When AgO2F (C222_1) is calculated with r²SCAN, the density of states within about 0.2 eV of the Fermi level is 0.143 states/eV per atom.
When Al2B2P3As (P3m1) is calculated with PET-MAD-S 1.6 (machine-learned potential), the elastic constant C44 is 55.06 GPa, the Poisson's ratio (Hill average) is 0.229, the Vickers hardness (empirical estimate) is 10.22 GPa, the longitudinal speed of sound in a polycrystal is 7.894 km/s, the transverse speed of sound in a polycrystal is 4.683 km/s and the elastic Debye temperature is 608.0 K.
When MnAs3 (Pnma) is calculated with HSE06, the calculated band gap is 0.00 eV.
When AlMnCoO4 (P4_122) is calculated with r²SCAN+U, the other spins edge below the valence band top is 1.42 eV and the other spins edge above the conduction band bottom is 2.06 eV.
We ran r²SCAN and r²SCAN+rVV10 on SeS2 (C2) and found that its refractive indices for light polarised (along a) is 2.157, its refractive indices for light polarised (along b) is 2.364 and its refractive indices for light polarised (along c) is 3.059.
We ran HSE06 on the Ru2HoSi2(100) surface (I4/mmm) (4.1 Å film) and found that its net moment is 0.86 μB per atom.
When Sn2AgSr (Cmcm) is calculated with r²SCAN, the plasma frequency is 4.08 eV, the rms Fermi velocity is 6.62 ×10⁵ m/s, the resistivity times mean free path is 21.1 ×10⁻¹⁶ Ω m², the lowest plasma frequency is 3.38 eV, the highest plasma frequency is 4.53 eV and the resistivity times mean free path along best axis is 17.0 ×10⁻¹⁶ Ω m².
Experiment gives HfO2 (PbCl2 type, Pnma) a bulk modulus of 340 GPa. We ran r²SCAN on HfO2 (Pbca) and found that its bulk modulus is 216 GPa.
We ran HSE06 on SiC2N4 (Pn-3m) (at 3 GPa) and found that its calculated band gap is 5.56 eV.
When F at the Te position in CdCu2SiTe2Se2 (Fmm2) is calculated with r²SCAN+rVV10 with HSE06 band edges, the transition level above valence band (+1/-1) is 0.94 eV and the transition level below conduction band (+1/-1) is 0.25 eV.
We ran r²SCAN+rVV10 on a-C-B-Si (42 at.% B and 10 at.% Si, balance C, density 2.847 g/cm³) (remark: a learned potential made the glass; the glass is under strong stress) and found that its Cahill-Pohl minimum thermal conductivity at 300 K is 1.9 W/(m K), its Cahill-Pohl minimum thermal conductivity at high temperature is 3.9 W/(m K), its longitudinal speed of sound is 12.6 km/s and its transverse speed of sound is 7.15 km/s.
When Au2Al (Pnma) is calculated with r²SCAN, the mean interband ε2 from 800 to 2500 nm is 45.
We ran SevenNet-l3i5 (machine-learned potential) on antiperovskite AlTi3C (+0.75% uniaxial strain along [110]) and found that its volume is 14.7 Å³ per atom.
When Ir2TaMg (I4/mmm) is calculated with r²SCAN, the bulk modulus is 241 GPa.
When BaMg5 (P6/mmm) is calculated with r²SCAN, the reflectance (450 nm) is 72 %, the reflectance (550 nm) is 74 %, the reflectance (633 nm) is 74 % and the reflectance (650 nm) is 74 %.
When ThRa3Se7 (Imm2) is calculated with r²SCAN+rVV10, the energy above hull is 1 meV/atom, the cohesive energy is 4.60 eV/atom, the density is 6.65 g/cm³ and the formation energy with spin-orbit coupling is -1.849 eV/atom.